{"formula": "Ba2MgSe3", "sg": "Pnma, no. 62", "xc": "r2SCAN+rVV10 shifted to the HSE06 gap", "energy at which direct absorption first reaches 1 per micrometre [eV]": 3.21, "calculated E_onset − Eg [eV]": 0.35, "energy at which direct absorption first reaches 10 per micrometre [eV]": 3.93, "coefficient of direct absorption for 589 nm light [per μm]": 0.00, "maximum theoretical PV efficiency for a 0.5-micrometer-thick absorber (direct absorption only) [%]": 2.2}
{"formula": "Ti3NSe3", "sg": "P21/m", "xc": "r²SCAN", "formation energy from the elements [eV per atom]": -1.4}
{"formula": "Co2B2O5 (cobalt pyroborate)", "sg": "P-1, no. 2", "case": "(01-1) surface plane, top layer O, then Co", "xc": "r2SCAN+U", "displacement of surface oxygen atoms away from the middle of the slab [Å]": -0.08}
{"formula": "La4ZnGa3", "sg": "I4/mmm, no. 139", "case": "(114) surface plane, top layer La4ZnGa3, then La4ZnGa3", "xc": "r²SCAN", "scalar surface stress ½ Tr f (positive if tensile) [N/m]": 1.3}